Computed values

Task: estimate the HSEsol result for ZnAl3As3S [Pmn21].
Answer: calculated bandgap energy 2.33 eV

Task: estimate the HSE06+D3(BJ) result for Hf2ZrNbS8 [P3m1] (-0.8% uniaxial strain along [1-100]).
Answer: calculated bandgap energy 0.00 eV

Q: What does r²SCAN+rVV10 give for IrPtNi3Al5 [P4mm]?
A: The calculated bandgap energy is 0.00 eV.

Task: estimate the HSEsol result for Hf3Cu2Al7 [R-3m].
Answer: calculated bandgap energy 0.00 eV

Task: estimate the HSE06 hybrid DFT result for MnRhO4 [I41md].
Answer: calculated bandgap energy 0.14 eV

Q: What does HSE06 hybrid DFT give for Ga4N3P [P-43m]?
A: The calculated bandgap energy is 0.71 eV.

Task: estimate the HSE12 result for Co2NiSi2 [R3m].
Answer: calculated bandgap energy 0.00 eV

Task: estimate the HSE06 hybrid DFT result for ZrCoRuGa [F-43m].
Answer: calculated bandgap energy 0.21 eV

Q: What does HSE06 hybrid DFT give for AgSc15O15(SeO3)7(SeO4) [P1]?
A: The calculated bandgap energy is 3.30 eV.

Q: What does HSE06 hybrid DFT give for C10H10N2 [P21]?
A: The calculated bandgap energy is 3.80 eV.

Task: estimate the HSE06 hybrid DFT result for CdTiCl6 [R-3].
Answer: calculated bandgap energy 3.03 eV

Q: What does HSE06 hybrid DFT give for Hf2ZrSnSe3S5 [P1]?
A: The calculated bandgap energy is 0.46 eV.

Q: What does DFT-LDA give for Zr2Co3Ni [R-3m] (biaxially strained by +0.75% in the (10-10) plane)?
A: The calculated bandgap energy is 0.00 eV.

Task: estimate the HSE12s result for FePt2Mn [Cmmm].
Answer: calculated bandgap energy 0.00 eV

Q: What does HSE06 hybrid DFT give for In7AlSb8 [Amm2]?
A: The calculated bandgap energy is 0.51 eV.

Q: What does r2SCAN meta-GGA give for La2Sn3 [P-1]?
A: The calculated bandgap energy is 0.00 eV.